Calculated properties

Task: estimate the DFT (PBE) result for In2AlP2As [No. 156].
Answer: conventional cell volume 152.6 Å³ and number of formula units Z 1